formula; symmetry; method; remark; result
hexagonal ordered Cs2Rb0.5K0.5Bi; P-6m2, hexagonal; r2SCAN+rVV10 shifted to the HSE06 gap; -; "computed E_onset − E_g 0.39 eV; photon energy at which the direct absorption coefficient reaches 10 μm⁻¹ 1.53 eV; direct absorption coefficient at 589 nm 17 per μm; ideal solar conversion efficiency of a 0.5 micron thick PV cell without phonon-assisted absorption 7.9 %"
tetragonal AgCu2F8Tl; I422, tetragonal; r2SCAN shifted to the HSE06 gap; -; "computed E_onset − E_g 0.28 eV; photon energy at which the direct absorption coefficient reaches 10 μm⁻¹ 2.67 eV; direct absorption coefficient at 589 nm 0.00 per μm; ideal solar conversion efficiency of a 0.5 micron thick PV cell without phonon-assisted absorption 9.0 %"
monoclinic CrP2RbS3Se4; C2, monoclinic; r2SCAN+rVV10 shifted to the HSE06 gap; -; "computed E_onset − E_g 0.02 eV; photon energy at which the direct absorption coefficient reaches 10 μm⁻¹ 2.98 eV; direct absorption coefficient at 589 nm 0.00 per μm; ideal solar conversion efficiency of a 0.5 micron thick PV cell without phonon-assisted absorption 8.5 %"
LiTl2PdF6; I4/mmm; r2SCAN shifted to the HSE06 gap; -; "computed E_onset − E_g 0.23 eV; photon energy at which the direct absorption coefficient reaches 10 μm⁻¹ 2.85 eV; direct absorption coefficient at 589 nm 0.00 per μm; ideal solar conversion efficiency of a 0.5 micron thick PV cell without phonon-assisted absorption 11.5 %"
tetragonal Cu2CoSnSe4 (copper cobalt tin selenide); I-4, tetragonal; r2SCAN shifted to the HSE06 gap; -; "computed E_onset − E_g 0.09 eV; photon energy at which the direct absorption coefficient reaches 10 μm⁻¹ 1.53 eV; direct absorption coefficient at 589 nm 44 per μm; ideal solar conversion efficiency of a 0.5 micron thick PV cell without phonon-assisted absorption 29.7 %"
monoclinic BiCa4I2Sb; P2/m, monoclinic; r2SCAN+rVV10 shifted to the HSE06 gap; -; "computed E_onset − E_g 0.49 eV; photon energy at which the direct absorption coefficient reaches 10 μm⁻¹ 2.41 eV; direct absorption coefficient at 589 nm 1.1 per μm; ideal solar conversion efficiency of a 0.5 micron thick PV cell without phonon-assisted absorption 16.6 %"
Na3Cr3SnSe8; R-3m; r2SCAN shifted to the HSE06 gap; -; "computed E_onset − E_g 0.24 eV; photon energy at which the direct absorption coefficient reaches 10 μm⁻¹ 2.25 eV; direct absorption coefficient at 589 nm 4.1 per μm; ideal solar conversion efficiency of a 0.5 micron thick PV cell without phonon-assisted absorption 13.8 %"
monoclinic Y2Te3 (yttrium(III) telluride); C2/m, monoclinic; r2SCAN+rVV10 shifted to the HSE06 gap; -; "computed E_onset − E_g 1.03 eV; photon energy at which the direct absorption coefficient reaches 10 μm⁻¹ 2.37 eV; direct absorption coefficient at 589 nm 0.75 per μm; ideal solar conversion efficiency of a 0.5 micron thick PV cell without phonon-assisted absorption 9.7 %"
Ca5In2Sb6; Pbam; r2SCAN+rVV10 shifted to the HSE06 gap; -; "computed E_onset − E_g 0.42 eV; photon energy at which the direct absorption coefficient reaches 10 μm⁻¹ 1.66 eV; direct absorption coefficient at 589 nm 19 per μm; ideal solar conversion efficiency of a 0.5 micron thick PV cell without phonon-assisted absorption 15.9 %"
triclinic C11H9Cl2NO5; P-1, triclinic; r2SCAN+rVV10 shifted to the HSE06 gap; -; "computed E_onset − E_g 0.00 eV; photon energy at which the direct absorption coefficient reaches 10 μm⁻¹ 2.40 eV; direct absorption coefficient at 589 nm 0.00 per μm; ideal solar conversion efficiency of a 0.5 micron thick PV cell without phonon-assisted absorption 10.5 %"
monoclinic HoTb2Te6Tl3; C2/m, monoclinic; r2SCAN+rVV10 shifted to the HSE06 gap; 4f levels left out; "computed E_onset − E_g 1.38 eV; photon energy at which the direct absorption coefficient reaches 10 μm⁻¹ 2.82 eV; direct absorption coefficient at 589 nm 0.090 per μm; ideal solar conversion efficiency of a 0.5 micron thick PV cell without phonon-assisted absorption 5.2 %"
tetragonal AsCuGa2Te2; I-4m2, tetragonal; r2SCAN+rVV10 shifted to the HSE06 gap; -; "computed E_onset − E_g 0.06 eV; photon energy at which the direct absorption coefficient reaches 10 μm⁻¹ 1.88 eV; direct absorption coefficient at 589 nm 16 per μm; ideal solar conversion efficiency of a 0.5 micron thick PV cell without phonon-assisted absorption 28.2 %"
tetragonal Ag2Ba2O2Se2Zn; I4/mmm, tetragonal; r2SCAN shifted to the HSE06 gap; -; "computed E_onset − E_g 0.06 eV; photon energy at which the direct absorption coefficient reaches 10 μm⁻¹ 3.40 eV; direct absorption coefficient at 589 nm 2.4 per μm; ideal solar conversion efficiency of a 0.5 micron thick PV cell without phonon-assisted absorption 28.2 %"
monoclinic BiPuRb2Te4; P2/m, monoclinic; r2SCAN+rVV10 shifted to the HSE06 gap; -; "computed E_onset − E_g 0.47 eV; photon energy at which the direct absorption coefficient reaches 10 μm⁻¹ 2.69 eV; direct absorption coefficient at 589 nm 0.47 per μm; ideal solar conversion efficiency of a 0.5 micron thick PV cell without phonon-assisted absorption 14.6 %"
Rb2Cr2TiSe6; C2/m; r2SCAN+rVV10 shifted to the HSE06 gap; -; "computed E_onset − E_g 0.18 eV; photon energy at which the direct absorption coefficient reaches 10 μm⁻¹ 1.56 eV; direct absorption coefficient at 589 nm 11 per μm; ideal solar conversion efficiency of a 0.5 micron thick PV cell without phonon-assisted absorption 27.9 %"
tetragonal Cl10Hg3Rb4; I4/mmm, tetragonal; r2SCAN+rVV10 shifted to the HSE06 gap; -; "computed E_onset − E_g 1.59 eV; photon energy at which the direct absorption coefficient reaches 10 μm⁻¹ 3.83 eV; direct absorption coefficient at 589 nm 0.00 per μm; ideal solar conversion efficiency of a 0.5 micron thick PV cell without phonon-assisted absorption 2.8 %"
orthorhombic Au2CsSbSe4; I222, orthorhombic; r2SCAN+rVV10 shifted to the HSE06 gap; -; "computed E_onset − E_g 0.51 eV; photon energy at which the direct absorption coefficient reaches 10 μm⁻¹ 2.38 eV; direct absorption coefficient at 589 nm 0.90 per μm; ideal solar conversion efficiency of a 0.5 micron thick PV cell without phonon-assisted absorption 16.8 %"
tetragonal Rb2SnBr6 (rubidium hexabromostannate); I4/m, tetragonal; r2SCAN+rVV10 shifted to the HSE06 gap; -; "computed E_onset − E_g 0.50 eV; photon energy at which the direct absorption coefficient reaches 10 μm⁻¹ 3.63 eV; direct absorption coefficient at 589 nm 0.00 per μm; ideal solar conversion efficiency of a 0.5 micron thick PV cell without phonon-assisted absorption 6.6 %"
tetragonal Cu2EuS4Si; I-42m, tetragonal; r2SCAN shifted to the HSE06 gap; -; "computed E_onset − E_g 0.40 eV; photon energy at which the direct absorption coefficient reaches 10 μm⁻¹ 2.91 eV; direct absorption coefficient at 589 nm 0.00 per μm; ideal solar conversion efficiency of a 0.5 micron thick PV cell without phonon-assisted absorption 12.4 %"
monoclinic ordered Rb0.5K0.5Cl3; P2/m, monoclinic; r2SCAN+rVV10 shifted to the HSE06 gap; -; "computed E_onset − E_g 0.12 eV; photon energy at which the direct absorption coefficient reaches 10 μm⁻¹ 3.91 eV; direct absorption coefficient at 589 nm 0.00 per μm; ideal solar conversion efficiency of a 0.5 micron thick PV cell without phonon-assisted absorption 0.2 %"
monoclinic AgF9Ni2Rb3; C2/m, monoclinic; r2SCAN+U shifted to the HSE06 gap; -; "computed E_onset − E_g 0.01 eV; photon energy at which the direct absorption coefficient reaches 10 μm⁻¹ 2.37 eV; direct absorption coefficient at 589 nm 4.5 per μm; ideal solar conversion efficiency of a 0.5 micron thick PV cell without phonon-assisted absorption 23.2 %"
orthorhombic BeCsScTe3; Cmcm, orthorhombic; r2SCAN+rVV10 shifted to the HSE06 gap; -; "computed E_onset − E_g 0.08 eV; photon energy at which the direct absorption coefficient reaches 10 μm⁻¹ 2.37 eV; direct absorption coefficient at 589 nm 3.9 per μm; ideal solar conversion efficiency of a 0.5 micron thick PV cell without phonon-assisted absorption 26.8 %"
Hg-1223 (Hg-1223); -; r2SCAN shifted to the HSE06 gap; -; "computed E_onset − E_g 1.02 eV; photon energy at which the direct absorption coefficient reaches 10 μm⁻¹ 2.43 eV; direct absorption coefficient at 589 nm 0.00 per μm; ideal solar conversion efficiency of a 0.5 micron thick PV cell without phonon-assisted absorption 7.5 %"
Rb2CoCl5; P2/m; r2SCAN+U+rVV10 shifted to the HSE06 gap; -; "computed E_onset − E_g 0.06 eV; photon energy at which the direct absorption coefficient reaches 10 μm⁻¹ 2.18 eV; direct absorption coefficient at 589 nm 3.6 per μm; ideal solar conversion efficiency of a 0.5 micron thick PV cell without phonon-assisted absorption 26.6 %"
orthorhombic La2S5Th; Pnma, orthorhombic; r2SCAN shifted to the HSE06 gap; -; "computed E_onset − E_g 0.67 eV; photon energy at which the direct absorption coefficient reaches 10 μm⁻¹ 3.55 eV; direct absorption coefficient at 589 nm 0.00 per μm; ideal solar conversion efficiency of a 0.5 micron thick PV cell without phonon-assisted absorption 6.8 %"
trigonal CsCuH6Ni; P312, trigonal; r2SCAN shifted to the HSE06 gap; -; "computed E_onset − E_g 0.56 eV; photon energy at which the direct absorption coefficient reaches 10 μm⁻¹ 2.12 eV; ideal solar conversion efficiency of a 0.5 micron thick PV cell without phonon-assisted absorption 14.2 %"
orthorhombic N2Nd4Te3; Pnma, orthorhombic; r2SCAN+rVV10 shifted to the HSE06 gap; 4f levels left out; "computed E_onset − E_g 0.55 eV; photon energy at which the direct absorption coefficient reaches 10 μm⁻¹ 2.53 eV; direct absorption coefficient at 589 nm 2.9 per μm; ideal solar conversion efficiency of a 0.5 micron thick PV cell without phonon-assisted absorption 17.8 %"
Cs4Tc6Se13; C2/c; r2SCAN+rVV10 shifted to the HSE06 gap; -; "computed E_onset − E_g 0.19 eV; photon energy at which the direct absorption coefficient reaches 10 μm⁻¹ 2.23 eV; direct absorption coefficient at 589 nm 8.1 per μm; ideal solar conversion efficiency of a 0.5 micron thick PV cell without phonon-assisted absorption 25.8 %"
BiTeBr; P3m1; r2SCAN+rVV10 shifted to the HSE06 gap; -; "computed E_onset − E_g 0.23 eV; photon energy at which the direct absorption coefficient reaches 10 μm⁻¹ 2.43 eV; direct absorption coefficient at 589 nm 1.8 per μm; ideal solar conversion efficiency of a 0.5 micron thick PV cell without phonon-assisted absorption 22.2 %"
tetragonal BaTe3 (barium tritelluride); P-421m, tetragonal; r2SCAN+rVV10 shifted to the HSE06 gap; -; "computed E_onset − E_g 0.22 eV; photon energy at which the direct absorption coefficient reaches 10 μm⁻¹ 2.14 eV; direct absorption coefficient at 589 nm 8.6 per μm; ideal solar conversion efficiency of a 0.5 micron thick PV cell without phonon-assisted absorption 24.6 %"
tetragonal O6PdSr2Ti; I4/m, tetragonal; r2SCAN shifted to the HSE06 gap; -; "computed E_onset − E_g 0.21 eV; photon energy at which the direct absorption coefficient reaches 10 μm⁻¹ 3.05 eV; direct absorption coefficient at 589 nm 0.00 per μm; ideal solar conversion efficiency of a 0.5 micron thick PV cell without phonon-assisted absorption 11.7 %"
monoclinic MoO6Sr2Yb; P21/c, monoclinic; r2SCAN+U shifted to the HSE06 gap; -; "computed E_onset − E_g 0.12 eV; photon energy at which the direct absorption coefficient reaches 10 μm⁻¹ 1.45 eV; direct absorption coefficient at 589 nm 1.8 per μm; ideal solar conversion efficiency of a 0.5 micron thick PV cell without phonon-assisted absorption 25.6 %"